Calculations on SrCdCu4O6 (Pmm2) with r2SCAN (remark: doubtful: the cell and its end members may not have kept one structure) yield a mixing enthalpy with respect to Pmmn SrCu2O3 and Pmmn CdCu2O3 of 7.822 meV atom⁻¹. With r²SCAN with HSE06 band edges, we obtain for Zn on Mg's site in Mg2ZnS3 (Cc) (site 4a at 0.0 0.25 0.5, in the growth that favours it most) a defect formation energy with EF halfway between the VBM and CBM of -0.01 eV. Calculations on a S–Sc defect pair (S_N–Sc_Al) in w-aluminum nitride with HSE06 yield a trap level Et − Ev (+/0) of 4.88 eV and a trap depth Ec − Et (+/0) of 0.72 eV. With PBEsol, we obtain for ScPdGa (P-6m2) a lowest zone-centre optic mode frequency (negative when imaginary) of 100.7 cm-1.